CoMn2O5 (P-1); r2SCAN+U; density 5.12 g/cm³; energy above competing phases 24 meV/atom
a-Si₃₇.₄Sr₃.₇O₁₉.₄N₃₉.₄; r2SCAN+rVV10 (remark: a learned potential made the glass); density 3.06 g/cm³
cubic Mg₄N₂Se (Fd3̄m, cubic); r2SCAN+rVV10; density 3.15 g/cm³; energy above competing phases 30 meV/atom; cohesive energy 3.87 eV/atom
triclinic Ca₂Bi₂(PO₄)₃Cl (P1, triclinic); r2SCAN+rVV10; density 4.95 g/cm³; cohesive energy 5.25 eV/atom